Calculated properties

| Formula | Theory | Remark | Result |
|---|---|---|---|
| P63/mmc BN(0001) on I41/a CaMoO4(101) | r2SCAN+rVV10 | - | work of separation 0.371 J/m²; shortest distance across 2.34 Å; interface dipole -0.0819 eV |
| Ta(110) on Ca-ended CaZrO3(010) (orthorhombic perovskite structure) | r2SCAN+rVV10 | this method failed a lab check: a work of adhesion's change between two substrates | work of separation 1.66 J/m²; work of adhesion (at most twice the metal's surface energy) 1.66 J/m²; contact angle 115 degrees |
| P6̄m2 WN(101̄0)/P2₁/m Nb₂Se₃(101̄) | r2SCAN+rVV10 | - | work of separation 0.46 J/m²; shortest distance across 3.11 Å; contact potential 0.18 eV |
| I4₁/amd Sn(110)/Fd3̄m YNi₂(110) | r2SCAN+rVV10 | - | work of separation 2.87 J/m²; shortest distance across 2.46 Å; contact potential 0.510 eV |
| Fm3̄m Au(100)/Pbam PbZrO₃(001) | r2SCAN+rVV10 | this method failed a lab check: work of separation | work of separation 1.12 J/m² |
| I-42d ZnGeAs2(100) on I-42d ZnGeP2(100), fit 3 | r2SCAN+rVV10 | - | work of separation 2.21 J/m²; shortest distance across 2.33 Å; interface dipole 0.01 eV |
| P6₃/mmc Ti(101̄1)/Pnma GeS(100) | r2SCAN+rVV10 | this method failed a lab check: work of separation | work of separation 3.53 J/m² |
| I4/mmm TiAl₃(101)/Pnma PtSi(100) | r2SCAN+rVV10 | - | work of separation 3.67 J/m²; shortest distance across 2.41 Å; contact potential -0.618 eV |